## MnN3Th (space group Pm-3m)
r2SCAN results
density: 9.83 g/cc
cohesive energy: 5.63 eV atom⁻¹
density of states at the Fermi energy: 0.695 per eV per atom

## Br4Gd3LaO4 (space group Amm2)
r2SCAN+D3 results
density: 6.68 g/cc
ΔE vs. competing phases: 8 meV atom⁻¹

## Tl3AgO2 (space group Ibam)
r2SCAN results
density: 9.12 g/cc
ΔE vs. competing phases: 253 meV atom⁻¹
cohesive energy: 2.80 eV atom⁻¹
density of states at the Fermi energy: 0.02 per eV per atom

## colquiriite-type CaCrF6Li
r2SCAN+U results
density: 3.23 g/cc
ΔE vs. competing phases: -21 meV atom⁻¹

## YBiTe3 (space group R-3m)
r2SCAN+rVV10 results
density: 6.46 g/cc
ΔE vs. competing phases: 41 meV atom⁻¹
cohesive energy: 3.82 eV atom⁻¹
observed: YBiTe3 (Bi2Te2S type, R-3m): density = 6.78 g/cm³ (directly measured density)

## Li2PdPt (space group P-6m2)
PBE results
density: 9.35 g/cc
ΔE vs. competing phases: 1 meV atom⁻¹
cohesive energy: 3.64 eV atom⁻¹
density of states at the Fermi energy: 0.32 per eV per atom

## La2Zn5Sn (space group Cmcm)
r2SCAN+rVV10 results
density: 7.06 g/cc
ΔE vs. competing phases: -2 meV atom⁻¹
cohesive energy: 3.07 eV atom⁻¹
density of states at the Fermi energy: 0.47 per eV per atom

## HLi2 (space group P-3m1)
rev-vdW-DF2 results
density: 0.71 g/cc
ΔE vs. competing phases: 48 meV atom⁻¹
density of states at the Fermi energy: 0.18 per eV per atom

## KNaCdTe2 (space group C2/m)
PBE results
density: 3.93 g/cc
ΔE vs. competing phases: 17 meV atom⁻¹
cohesive energy: 2.30 eV atom⁻¹

## O11Sr7V2 (space group I4/mmm)
r2SCAN+U results
density: 5.11 g/cc
ΔE vs. competing phases: 16 meV atom⁻¹
density of states at the Fermi energy: 0.08 per eV per atom

## Rb2NaVO4 (space group Cmc21)
r2SCAN results
density: 3.40 g/cc
ΔE vs. competing phases: 50 meV atom⁻¹
cohesive energy: 4.65 eV atom⁻¹

## O8Sr2Ti3 (space group C2/m)
r2SCAN results
density: 4.29 g/cc
ΔE vs. competing phases: 46 meV atom⁻¹
cohesive energy: 6.48 eV atom⁻¹

## IrSbTi6 (space group Pm-3)
PBE results
density: 7.47 g/cc
ΔE vs. competing phases: 6 meV atom⁻¹
cohesive energy: 5.69 eV atom⁻¹
density of states at the Fermi energy: 1.25 per eV per atom

## VBO3 (vanadium(III) borate) (space group P-1)
PBE results
density: 4.41 g/cc
cohesive energy: 6.47 eV atom⁻¹

## BaThO3 (barium thorium oxide) (space group Imma)
r2SCAN results
density: 7.56 g/cc
ΔE vs. competing phases: 16 meV atom⁻¹
cohesive energy: 6.92 eV atom⁻¹
observed: BaThO3 (cubic perovskite, Pm-3m): density = 7.63 g/cm³ (theoretical density)

## MnAsO2F (space group Pmn21)
r2SCAN+U results
density: 4.13 g/cc